Calculated properties

Task: estimate the HSE06 + spin-orbit coupling result for holes in Ag2BeSnS4 [I-4, #82].
Answer: highest power factor over relaxation time (300 K) 29 ×10¹⁰ W/(m K² s), highest power factor over relaxation time (600 K) 50 ×10¹⁰ W/(m K² s) and highest power factor over relaxation time (900 K) 57 ×10¹⁰ W/(m K² s)

Task: estimate the r²SCAN+U result for In2PuO6 [P4_2/mnm, #136].
Answer: field gradient Vzz (In) -4.18 ×10²¹ V/m², field gradient's asymmetry (In) 0.59, quadrupole coupling size (In) 78.1 MHz and highest NQR line (In) 12.6 MHz

Task: estimate the r2SCAN result for La2Y4Ge3O2 [I4/mmm, #139].
Answer: plasma frequency 2.15 eV, rms Fermi velocity 2.97 ×10⁵ m/s, resistivity times mean free path 34.8 ×10⁻¹⁶ Ω m², lowest plasma frequency 1.35 eV, highest plasma frequency 2.45 eV and resistivity times mean free path along best axis 28.1 ×10⁻¹⁶ Ω m²

Q: What does PET-OMat-S (machine-learned potential) give for Ga2GeTe [I-42d] (+2% biaxial strain in the (001) plane) (remark: without LO-TO splitting)?
A: The highest zone-center phonon frequency is 262 cm-1.

Q: What does r2SCAN give for LaAl3C3 [P6_3/mmc, #194]?
A: The net magnetic moment is 0.00 μB/atom.

Q: What does r2SCAN give for Si31C33 [P3m1, #156]?
A: The density is 3.23 g/cm³, the energy above competing phases is 54 meV/atom and the cohesive energy is 6.42 eV/atom.

Task: estimate the r2SCAN result for Pd2US4 [I4_1/a, #88].
Answer: electron density of states mass 18 m_e, effective density of conduction states at 300 K 2e+21 per cm³, distance to the next conduction band of its spin 0.00 eV, distance to the conduction bottom of the other spin 0.02 eV, hole mass 14 m_e and hole density of states mass 10 m_e

Q: What does r2SCAN give for Sc6BiAs2Se3 [C2/m, #12]?
A: The formation energy is -1.59 eV/atom.

Task: estimate the r2SCAN result for MgZn4S5 [P3m1] (at 300 K).
Answer: median free path (heat carriers) 250 nm, median speed (heat carriers) 2.6 km/s and median lifetime (heat carriers) 83 ps

Q: What does r2SCAN give for Sc3Ta2WC6 [C2/m]?
A: The states at the Fermi level per eV per atom of its element (Sc 3d) is 0.14, the states at the Fermi level per eV per atom of its element (Ta 5d) is 0.21, the states at the Fermi level per eV per atom of its element (W 5d) is 0.41 and the states at the Fermi level per eV per atom of its element (C 2p) is 0.15.

Task: estimate the r²SCAN+rVV10 result for Ba2YAlS5 [Cmc2_1, #36] (temperature: 600 K).
Answer: median speed (heat carriers along the worst direction) 2.0 km/s and median lifetime (heat carriers along the worst direction) 13 ps

Task: estimate the r²SCAN + spin-orbit coupling result for ScTaCoRu [P4mm, #99].
Answer: orbital moments (spins along a, Co) 0.062 μB and orbital moments (spins along a, Ru) 0.003 μB

Q: What does r2SCAN give for Ti5Ge3C [P6_3/mcm, #193]?
A: The plasma energy is 2.7 eV, the root mean square Fermi speed is 0.26 ×10⁶ m/s, the states of both spins at Fermi level is 0.60 per eV per atom, the electron phonon coupling lambda is 0.47, the transport electron phonon coupling is 0.48 and the phonon energy below which half of the transport coupling lies is 21 meV.

Task: estimate the r²SCAN+rVV10 result for ReCl6 [R-3].
Answer: width of hyperbolic range 0.00 eV and mean interband ε2 from 800 to 2500 nm 2.4

Task: estimate the PBEsol result for Li2MgPb [Fm-3m, #225].
Answer: formation energy -0.28 eV/atom

Q: What does PBEsol give for ZnInCd3 [Cm, #8] (constrained to the ZnInGa3 lattice)?
A: The lowest optical phonon at the zone centre (negative if imaginary) is 45.02 cm⁻¹.

Q: What does r2SCAN give for Zr4AlC2Bi [P-6m2, #187]?
A: The resistivity times mean free path along worst axis is 106 ×10⁻¹⁶ Ω m².

Q: What does r²SCAN+U+rVV10 shifted to the HSE06 gap give for TlMoH2Br8 [P-1]?
A: The refractive index at long wavelengths is 2.42, the electronic permittivity is 5.85, the refractive index at 589 nm is 2.40, the birefringence at long wavelengths is 0.240, the birefringence at 589 nm is 1.685 and the onset of direct absorption at 1 per μm is 1.10 eV.

Q: What does r²SCAN+rVV10 give for La2TeS2 [P-3m1, #164]?
A: The mean electron effective mass is 0.68 m_e.

Task: estimate the r2SCAN result for K3Y2AcO6 [C2/m].
Answer: electron density of states mass 1.1 m_e, effective density of conduction states at 300 K 2.8e+19 per cm³, distance to the next conduction band 0.16 eV, hole mass 2.8 m_e, hole density of states mass 4.2 m_e and effective density of valence states at 300 K 2.1e+20 per cm³

Q: What does r2SCAN give for Mg4PdAgAu2 [R-3m, #166]?
A: The states at the Fermi level is 0.24 per eV per atom.

Q: What does r2SCAN give for BaSrZn2SnSi [P3m1]?
A: The theoretical band gap is 0.00 eV.

Task: estimate the r²SCAN+rVV10 result for the (10-11) NaZr2AsTe2 surface [R-3m, #166] (Te-terminated, with Na, Zr and As beneath and, on the other side, Te-terminated, with Zr and As beneath).
Answer: mean surface energy 0.99 J/m² and mean tensile surface stress averaged over directions 0.3 N/m

Task: estimate the r2SCAN result for Y5Si3C [P63/mcm].
Answer: mean Bader basin volume (Y) 16.1 Å³, mean Bader basin volume (Si) 33.8 Å³ and mean Bader basin volume (C) 18.2 Å³

Q: What does r²SCAN + spin-orbit coupling give for BaAgAs [I4_1md, #109]?
A: The valence spin splitting is 18 meV, the conduction spin splitting is 0.00 meV and the conduction spin splitting coefficient α is 0.25 eV Å.

Task: estimate the r²SCAN+rVV10 with HSE06 band edges result for monolayer MoTe2 on HfN(100) (remark: this method failed a lab check: a barrier's change between two contacts, against spectra).
Answer: electron barrier 0.515 eV and hole barrier 0.861 eV

Q: What does r²SCAN+rVV10 give for Sc3BeB5 [R32, #155]?
A: The net magnetic moment is 0.00 μB/atom.

Task: estimate the r²SCAN with HSE06 band edges result for Sb on a lattice site in hexagonal-diamond germanium [P6_3/mmc, #194] (in the growth regime where the defect forms most readily) (remark: further charges may be stable).
Answer: formation energy with Fermi level at valence band top (charge +1) 0.60 eV, formation energy with Fermi level at valence band top (charge 0) 0.98 eV and formation energy with Fermi level at valence band top (charge -1) 2.10 eV

Task: estimate the r2SCAN result for V8W5 [R-3m, #166].
Answer: formation energy 0.03 eV/atom

Task: estimate the r²SCAN with HSE06 band edges result for a Li substitutional on Mg in ordered Mg0.5Hg0.5SiP2 [I-4, #82].
Answer: transition level above valence band (0/-1) 0.14 eV and transition level below conduction band (0/-1) 2.06 eV

Q: What does r²SCAN+rVV10 with HSE06 band edges give for orthorhombic Si2CN4 (100) covered by orthorhombic Ag2GeO3 (001)?
A: The valence offset (film less substrate) is 0.22 eV and the conduction offset (film less substrate) is -4.31 eV.

Task: estimate the r²SCAN+rVV10 result for Fm-3m HoS(100) on C2/m HgCdO2(11-1).
Answer: shortest distance across 1.99 Å and interface dipole -1.86 eV